{"formula": "SiC", "sg": "P6222", "xc": "r2SCANh", "volume of the unit cell [Å³]": 57.18, "number of atoms in the cell": 6}
{"formula": "HfCoGe", "sg": "Pnma", "xc": "DFT-r2SCAN", "volume of the unit cell (Z = 4) [Å³]": 181.3}
{"formula": "Ag3Al2GaO6", "sg": "C2/m", "xc": "DFT-PBEsol", "volume of the unit cell (24 atoms) [Å³]": 270.5}
{"formula": "In", "sg": "Cmce", "xc": "DFT-PBEsol", "volume of the unit cell (8 atoms) [Å³]": 226.7}
{"formula": "AgIrCu", "sg": "P4/nmm", "xc": "DFT-r2SCAN", "volume of the unit cell [Å³]": 85.59, "number of atoms in the cell": 6}
{"formula": "Pb2SnZnSe4", "sg": "Pm", "xc": "PET-OMat-S (machine-learned potential)", "volume of the unit cell (Z = 1) [Å³]": 267.3, "volume per atom [Å³]": 33.41}
{"formula": "elpasolite-type K2LiFeF6", "sg": "Fm-3m", "xc": "r2SCAN+U", "volume of the unit cell [Å³]": 509.6, "number of atoms in the cell": 40}
{"formula": "Gd3Cu8In", "sg": "P63/mmc", "xc": "PBE+U", "volume of the unit cell (24 atoms) [Å³]": 421.9, "volume per atom [Å³]": 17.58}
{"formula": "CaCo2Si4O12", "sg": "C2", "xc": "DFT-r2SCAN", "volume of the unit cell (38 atoms) [Å³]": 424.3, "volume per atom [Å³]": 11.16}
{"formula": "ZrTi3P2Se4", "sg": "Pm", "xc": "rVV10", "volume of the unit cell (10 atoms) [Å³]": 204.7}
{"formula": "Sc2SnN3", "sg": "Immm", "xc": "DFT-PBEsol", "volume of the unit cell [Å³]": 144.8, "number of atoms in the cell": 12}
{"formula": "Zr2B2N", "sg": "R-3m", "xc": "DFT-r2SCAN", "volume of the unit cell (hexagonal axes) [Å³]": 330.3, "number of formula units Z": 6}
{"formula": "Bi2Te3", "sg": "P-3m1", "xc": "rev-vdW-DF2", "volume of the unit cell (Z = 1) [Å³]": 178.9}
{"formula": "Ca2PbBr6", "sg": "P-31m", "xc": "PBEsol+D3(BJ)", "volume of the unit cell (9 atoms) [Å³]": 274.9}
{"formula": "GaAl3P4", "sg": "P3m1", "xc": "r2SCAN+rVV10", "volume of the unit cell (8 atoms) [Å³]": 163.0}
{"formula": "Cd2ReO4", "sg": "Imm2", "xc": "DFT-r2SCAN", "volume of the unit cell (28 atoms) [Å³]": 368.8, "volume per atom [Å³]": 13.17}